Computed values

Sc3GaAl3N7 [#160], +2% uniaxial deformation along [1-100], cell otherwise fixed by DFT (r2SCAN) (remark: doubtful) → conduction-band effective mass 0.48 m_0
CaPtAuGe2 [#129] by DFT (r2SCAN) → Ge 4p PDOS per atom integrated over occupied states 3.1, germanium 4p band centre (filled states only, Fermi level at zero) -3.61 eV
ordered Sr0.5Ca0.5I2 [#65] by G0W0+BSE → electron–hole binding energy of the lowest direct excitonic state 0.632 eV, index of refraction at 589 nm (excitons included) 1.901
MgSnAt4 [C2/m], sheet, 2 layers by rVV10 → cleavage energy 0.29 J/m²